DFT results

| compound | symmetry | method | plasma frequency [eV] | rms Fermi velocity [×10⁵ m/s] | resistivity times mean free path [×10⁻¹⁶ Ω m²] | lowest plasma frequency [eV] | highest plasma frequency [eV] | resistivity times mean free path along best axis [×10⁻¹⁶ Ω m²] |
|---|---|---|---|---|---|---|---|---|
| MgCoIn2 | Cmcm | DFT (r2SCAN) | 4.34 | 6.92 | 21.0 | 4.13 | 4.53 | 19.1 |